Computed values

Calculations on S<sub>2</sub>Sc<sub>3</sub>Se<sub>2</sub> (#12) with r2SCAN meta-GGA yield a vibrational contribution to the entropy at 50 K of 13.3 J/(mol K), a vibrational contribution to the entropy at 100 K of 56.0 J/(mol K), a vibrational contribution to the entropy at 200 K of 141.4 J/(mol K), a vibrational contribution to the entropy at 298 K of 202.3 J/(mol K), a vibrational contribution to the entropy at 600 K of 319.2 J/(mol K) and a vibrational contribution to the entropy at 1000 K of 407.4 J/(mol K).
With r2SCAN meta-GGA, we obtain for beta-Ge<sub>2</sub>Mo (#139) a vibrational contribution to the entropy at 50 K of 3.9 J/(mol K), a vibrational contribution to the entropy at 100 K of 22.5 J/(mol K), a vibrational contribution to the entropy at 200 K of 60.3 J/(mol K), a vibrational contribution to the entropy at 298 K of 87.3 J/(mol K), a vibrational contribution to the entropy at 600 K of 137.4 J/(mol K) and a vibrational contribution to the entropy at 1000 K of 175.2 J/(mol K).
With PET-MAD, harmonic, at constant volume, on a structure that the potential relaxed and DFT didn't, we obtain for ZrNiAg2 (Cmcm) a lattice specific heat C<sub>v</sub> at 298 K (harmonic phonons, ML potential) of 96.0 J/(mol K).
Calculations on MnRhZr<sub>2</sub> (#225) with r2SCAN meta-GGA yield an energy above the convex hull of 132 meV per atom, an E<sub>coh</sub> of 5.38 eV/atom, a density of states at the Fermi energy of 1.07 per eV per atom, a bare Sommerfeld coefficient of 10.04 mJ/(mol K²) and a density ρ of 7.87 g cm⁻³.
With DFT (PBEsol), we obtain for BiOS (#139) a lowest ω<sub>opt</sub>(Γ) (< 0 if imaginary) of 59.94 cm-1, an average linear CTE at 300 K of 13.01 ppm/K, a basal-plane linear expansion coefficient α<sub>⊥</sub> at 300 K of 14.46 ppm/K, a CTE ∥ c at 300 K of 10.12 ppm/K, an overall Grueneisen parameter (T = 300 K) of 1.534 and a C<sub>p</sub>(300 K) of 67.80 J/(mol K).
With PBEsol+DMFT, we obtain for a (11-20)-oriented surface of CuIO<sub>6</sub>Sr (#149) (7.7 Å film) a Sommerfeld coefficient of 29.286 mJ/(mol K²).
Calculations on Co<sub>2</sub>RbSe<sub>3</sub> (#63) with r2SCAN meta-GGA yield a heat capacity at 50 K and constant volume of 66.0 J/(mol K), a heat capacity at 100 K and constant volume of 105.6 J/(mol K), a heat capacity at 200 K and constant volume of 134.4 J/(mol K), a heat capacity at 298 K and constant volume of 142.2 J/(mol K), a heat capacity at 600 K and constant volume of 147.6 J/(mol K) and a heat capacity at 1000 K and constant volume of 148.8 J/(mol K).
With r2SCAN meta-GGA, we obtain for AgNi<sub>5</sub>Te<sub>8</sub> (#216) an energy above the convex hull of 38 meV per atom, an E<sub>coh</sub> of 3.33 eV/atom, a density of states at the Fermi energy of 0.62 per eV per atom, a bare Sommerfeld coefficient of 20.4 mJ/(mol K²), a density ρ of 7.35 g cm⁻³ and a ΔE<sub>f</sub> with SOC of -0.168 eV/atom.